{"formula": "Si64N21O7H8 glass (density 2.140 g/cm³)", "xc": "r2SCAN with HSE06's shift", "remark": "a learned potential made the glass; this method failed a lab check: refractive index", "refractive index at 633 nm": 2.992}
{"formula": "Sc2Co2Ge", "sg": "Immm", "xc": "r2SCAN", "states at the Fermi level per eV per atom of its element (Sc 3d)": 0.38, "states at the Fermi level per eV per atom of its element (Co 3d)": 0.37, "states at the Fermi level per eV per atom of its element (Ge 4s)": 0.009, "states at the Fermi level per eV per atom of its element (Ge 4p)": 0.24}
{"formula": "K4Na2Si6O15", "sg": "C2/c, #15", "xc": "r2SCAN", "electron mass (along b) [m_e]": 0.50, "electron mass (at 9° from the normal to the bc plane) [m_e]": 0.52, "electron mass (at 9° from c) [m_e]": 0.54}
{"formula": "ordered Mg0.8Hg0.2S", "sg": "I4/m, #87", "xc": "HSE06", "computed band gap [eV]": 1.46}
{"formula": "W4Mn5Cr3Ge2Si2", "sg": "Fmm2, #42", "xc": "HSE06", "computed band gap [eV]": 0.00}
{"formula": "ScTeI", "sg": "Pmmn, #59", "xc": "HSE06", "computed layer band gap [eV]": 1.56}
{"formula": "Ba5In2Bi6", "sg": "Pbam, #55", "xc": "r2SCAN+rVV10", "mean Bader charge (Ba) [e]": 1.27, "mean Bader charge (In) [e]": 0.19, "mean Bader charge (Bi) [e]": -1.13}
{"formula": "Hf18.18Si18.18N18.18O45.45 glass (at.%)", "case": "nitrogen-on-oxygen antisite defect (N(O)), mean over sites", "xc": "HSE06", "remark": "this method failed its lab check in oxides; a learned potential made the glass", "effective correlation energy U (charge 0) [eV]": -0.22}
{"formula": "LaY3O6", "sg": "Ia-3, #206", "case": "zinc interstitial defect (Zn(i))", "xc": "r2SCAN, against HSE06's band edges", "defect's donor level, below the conduction-band bottom [eV]": 1.18, "defect's acceptor level, above the valence-band top [eV]": 4.60, "defect's deepest level, from the nearer band edge [eV]": 1.18}
{"formula": "perovskite LaRhO3(110) on an orthorhombic RuP2(010) substrate", "xc": "r2SCAN+rVV10 with HSE06 band edges", "valence offset (film less substrate) [eV]": -0.311, "conduction offset (film less substrate) [eV]": 0.789}
{"formula": "Sc3Ge5", "sg": "Fdd2, #43", "xc": "r2SCAN", "absorption of a small sphere in water (400 to 700 nm) [μm²/μm³]": 12, "absorption of a small sphere in water (700 to 1350 nm) [μm²/μm³]": 4.3}
{"formula": "TmAu", "sg": "Cmcm, #63", "xc": "r2SCAN", "remark": "4f levels left out", "computed band gap [eV]": 0.00}
{"formula": "Ba4InPu3O12", "sg": "P-1, #2", "xc": "r2SCAN+U", "electrons per atom (filled shells, Pu 6d)": 1.5, "band centre from the valence band top (filled shells, Pu 6d) [eV]": -3.59, "electrons per atom (filled shells, Pu 5f)": 4.8, "band centre from the valence band top (filled shells, Pu 5f) [eV]": -1.53, "electrons per atom (filled shells, O 2p)": 4.9, "band centre from the valence band top (filled shells, O 2p) [eV]": -2.68}
{"formula": "Zr3Pt3Sb4", "sg": "I-43d", "xc": "r2SCAN", "electrons per atom (filled shells, Sb 5p)": 3.6, "band centre from the valence band top (filled shells, Sb 5p) [eV]": -3.30}
{"formula": "sodium niobate", "sg": "R3c, #161", "case": "p-type carriers", "xc": "r2SCAN with spin–orbit coupling", "Seebeck coefficient at 600 K (doping 1e+18 per cm³) [μV/K]": 875, "Seebeck coefficient at 600 K (doping 1e+19 per cm³) [μV/K]": 677, "Seebeck coefficient at 600 K (doping 1e+20 per cm³) [μV/K]": 478, "Seebeck coefficient at 600 K (doping 1e+21 per cm³) [μV/K]": 279}
{"formula": "ordered Sn2.5Ge0.5SiC", "sg": "Cm, #8", "xc": "r2SCAN", "density [g/cm³]": 5.530, "mean distance to the nearest neighbour [Å]": 2.285, "lattice constant a [Å]": 20.54, "lattice constant b [Å]": 3.973, "lattice constant c [Å]": 5.707, "β of the conventional cell [°]": 105.8}
{"formula": "Ca2ZrTiO6", "sg": "P21/c", "xc": "r2SCAN", "electron Frohlich coupling": 2.64, "electron polaron binding [meV]": 227, "mean longitudinal polar phonon [meV]": 83}
{"formula": "rock-salt NiO(100) on a cubic GaSb(100) substrate", "xc": "r2SCAN+rVV10", "work of separation [J/m²]": 1.08, "shortest distance across [Å]": 1.94, "interface dipole [eV]": -0.66}
{"formula": "Ca2Y3Se6", "sg": "C2/m", "xc": "r2SCAN+rVV10", "interband ε2 (3 eV)": 0.44, "interband ε2 (5 eV)": 5.7}
{"formula": "cubic ZrN(100) on a hexagonal TaB2(10-12) substrate", "xc": "r2SCAN+rVV10", "work of separation [J/m²]": 3.97, "shortest distance across [Å]": 2.22, "contact potential [eV]": -2.01}
{"formula": "CaNi(AsO4)(OH)", "sg": "P212121, #19", "xc": "r2SCAN+U", "largest spin moment within a sphere [μB]": 1.68, "mean spin splitting in the top 1 eV of filled states [eV]": 0.004, "mean spin splitting in the bottom 1 eV of empty states [eV]": 0.012, "best other order less best altermagnet [meV per magnetic atom]": 2.0}
{"formula": "C12H11NO4", "sg": "P-1", "xc": "r2SCAN+rVV10", "energy above hull [meV/atom]": 259, "cohesive energy [eV/atom]": 5.05, "density [g/cm³]": 1.52}
{"formula": "cubic PbS(110) on a SiO2(110) (I-42d) substrate, fit 2", "xc": "r2SCAN+rVV10", "work of separation [J/m²]": 1.33, "shortest distance across [Å]": 2.11, "interface dipole [eV]": -3.22}
{"formula": "Ba2Pt4AgGe3", "sg": "P-4m2, #115", "xc": "r2SCAN", "mean Bader basin volume (Ba) [Å³]": 23.6, "mean Bader basin volume (Pt) [Å³]": 24.1, "mean Bader basin volume (Ag) [Å³]": 18.4, "mean Bader basin volume (Ge) [Å³]": 16.9}